Task: estimate the DFT-r2SCAN result for tetragonal Ca2As (I4/mmm).
Answer: total magnetic moment 0.00 μB/formula unit

Q: What does DFT-r2SCAN give for Bi2Si3O9 (P63/m)?
A: The net magnetic moment is 0.00 μB per formula unit.

Q: What does DFT-HSE06 give for tetragonal MnFeAl (P4/nmm) (remark: other calculations of this phase find no net moment)?
A: The total spin moment is 6.45 μB/formula unit.

Task: estimate the DFT-r2SCAN result for cubic Ir3Sn7 (Im-3m).
Answer: total spin moment 0.00 μB/formula unit

Q: What does DFT-HSE06 give for BaZn2(AsO4)2 (P21/c)?
A: The magnetic moment is 0.00 μB/formula unit.

Task: estimate the r2SCAN+U result for monoclinic PbFeP2O7 (P2_1/c).
Answer: magnetic moment per formula unit 0.00 μB

Q: What does DFT-r2SCAN give for In2Zr8N9 (P-6m2)?
A: The magnetic moment per formula unit is 0.00 μB.

Q: What does r2SCAN+rVV10 give for trigonal Hg3NbF6 (P-31m)?
A: The magnetic moment per formula unit is 0.00 μB.